DFT results

| formula | space group | functional | remark | result |
|---|---|---|---|---|
| iron cobalt boride FeCoB2 | Amm2 | DFT (PBE) | other calculations of this phase find no net moment | total spin moment 0.82 μB per formula unit |
| sodium lithium chloride NaLiCl2 | P-4n2 | r2SCAN+rVV10 | - | total spin moment 0.00 μB/formula unit |
| barium scandium plutonium oxide Ba2ScPuO6 | Fm-3m | DFT (r2SCAN) | - | magnetic moment per formula unit 3.0 μB |
| calcium gallium phosphide CaGa2P2 | P63/mmc | r2SCAN+rVV10 | - | total magnetic moment 0.00 μB/formula unit |
| potassium silver chromium chloride K2AgCrCl6 | P-3m1 | r2SCAN+U+rVV10 | - | net magnetic moment 0.00 μB/formula unit |
| copper magnesium sulfide Cu2Mg3S4 | R-3m | DFT (r2SCAN) | - | net magnetic moment 0.00 μB per formula unit |
| Sc-Mg-In compound Sc3MgIn4 | I4/mmm | DFT (PBEsol) | the magnetic order is undecided | total spin moment 0.66 μB/formula unit |
| thallium yttrium tantalum oxide TlY2Ta3O12 | P2/c | DFT (r2SCAN) | - | total magnetic moment 0.00 μB per formula unit |